Calculated properties

r2SCAN+rVV10 run on CsHgBr2F [P21/m] finished: per-atom electron population of the occupied F(2p) states = 5.7, occupied F 2p band centre relative to the VBM = -2.54 eV
HSE06 run on vacancy-ordered double perovskite Rb2PdBr6 [Fm-3m], (110) surface, ending in 2 Br over Rb2PdBr2, from the bulk band edges finished: E_vac − E_CBM = 5.97 eV
HSE06 run on AlP3Sr3 [Cmce], Al_i (remark: further charges may be stable) finished: (3+/+) transition level above the valence band = 1.29 eV, (3+/+) transition level below the conduction band = 0.50 eV
r2SCAN run on HfInSc14 [P4/mmm] finished: formation enthalpy = 0.00 eV/atom